Simulation summary

Within r²SCAN, La$_{2}$PdSn$_{4}$ intermetallic (Amm2) is found to have an energy above hull of 7 meV/atom, a cohesive energy of 4.37 eV/atom, a states at Fermi level of 0.39 per eV per atom, an unenhanced Sommerfeld coefficient of 6.44 mJ/(mol K²), a density of 7.43 g/cm³ and a formation energy with spin-orbit coupling of -0.800 eV/atom. CaNi$_{2}$Ga$_{5}$ intermetallic (Immm) was studied in r²SCAN, where its energy above hull equals 43 meV/atom, its cohesive energy equals 3.65 eV/atom, its states at Fermi level equals 0.26 per eV per atom, its unenhanced Sommerfeld coefficient equals 4.96 mJ/(mol K²) and its density equals 6.40 g/cm³. Sc$_{4}$CoNi$_{3}$ intermetallic (P4/mmm) was studied in r²SCAN, where its energy above hull equals 4 meV/atom, its cohesive energy equals 4.78 eV/atom, its states at Fermi level equals 0.50 per eV per atom, its unenhanced Sommerfeld coefficient equals 9.44 mJ/(mol K²) and its density equals 5.52 g/cm³. Within r²SCAN, Y$_{11}$Cu$_{4}$Zn$_{9}$ intermetallic (Cmmm) is found to have an energy above hull of 36 meV/atom, a cohesive energy of 3.41 eV/atom, a states at Fermi level of 0.69 per eV per atom, an unenhanced Sommerfeld coefficient of 39.4 mJ/(mol K²) and a density of 5.86 g/cm³.